DFT results

triclinic BaCdPbSrTe4 [No. 2] by r²SCAN -> volume of the unit cell 583.7 Å³, number of atoms in the cell 16
Ga4N3As [Pmm2] by GFN1-xTB (tight binding) -> unit cell volume 121.7 Å³, number of formula units Z 1
monoclinic As2Cu2LaO4Se2 [No. 12] by r²SCAN -> volume of the unit cell 394.0 Å³, number of formula units Z 2, volume per atom 17.91 Å³
tetragonal CdHgMg2Se4 [No. 121] by LDA -> volume of the unit cell 428.7 Å³, number of formula units Z 2, volume per atom 26.80 Å³
orthorhombic InO4V [No. 63] by TM (remark: doubtful: the cell isn't fully relaxed) -> unit cell volume 325.8 Å³, number of formula units Z 4
tetragonal GeHg2Se4 [No. 82] by r2SCAN+rVV10 -> conventional cell volume (14 atoms) 369.6 Å³, volume per atom 26.40 Å³
tetragonal AgCuGeHgS4 [No. 82] by PET-OMat-S (machine-learned potential) -> volume of the conventional unit cell (16 atoms) 352.0 Å³
monoclinic Ba3P2Se8 [No. 15] by r2SCAN+rVV10 -> volume of the unit cell 1525 Å³, number of formula units Z 4, volume per atom 29.33 Å³